Computed values

Calculations on CaZnGe in F-43m with HSE12 yield a cell volume (Z = 4) of 263.4 Å³.